Calculated properties

1. Dy-Mg-Pd compound DyMgPd2 (Fm-3m): r2SCAN meta-GGA (remark: 4f moments left out) magnetic moment 0.00 μB per formula unit
2. Ti-Nb-Fe compound TiNbFe4 (F-43m): r2SCAN meta-GGA total spin moment per formula unit 7.25 μB
3. Nb-Ni-Ga compound NbNi12Ga3 (P4/mmm): r2SCAN meta-GGA (remark: the magnetic order is undecided) magnetic moment 1.79 μB per formula unit
4. Mn-Rh-Ga compound MnRh4Ga3 (Pmmm): r2SCAN meta-GGA total spin moment 4.70 μB per formula unit